PET-OMAD-S (machine-learned potential) predicts that Sn2CuAu (P-3m1) has a cell volume of 244.2 Å³ and a number of atoms in the cell of 12.
LDA gives ordered Al0.75Ga0.25 (Pm-3m) a unit cell volume (4 atoms) of 63.77 Å³.
r²SCAN predicts that BaThRbCsS4 (P2/m) has a unit cell volume (8 atoms) of 265.9 Å³.
SCAN gives SbAlP2 (R3m) a conventional cell volume (hexagonal axes, 12 atoms) of 315.4 Å³ and a volume per atom of 26.29 Å³.
LDA predicts that zinc-blende Si0.5Ge0.5 has a unit-cell volume of 164.7 Å³, a number of atoms in the cell of 8 and a volume per atom of 20.59 Å³.
PBEsol gives Zn2SrP2 (P-3m1) a unit cell volume (Z = 1) of 99.75 Å³ and a volume per atom of 19.95 Å³.
r²SCAN predicts that Nb2YKO6 (P4/mmm) has a volume of the unit cell (10 atoms) of 128.2 Å³ and a volume per atom of 12.82 Å³.
r²SCAN gives Ni4Fe3Mn (I4/mmm) a conventional cell volume of 183.5 Å³, a number of atoms in the cell of 16 and a volume per atom of 11.47 Å³.